| compound | space group | method | result |
|---|---|---|---|
| Sc2IrAl | Fm-3m | DFT (PBE) | net magnetic moment 0.00 μB/formula unit |
| LaBiO2Te | P4/nmm | r2SCAN+rVV10 | magnetic moment 0.00 μB/formula unit |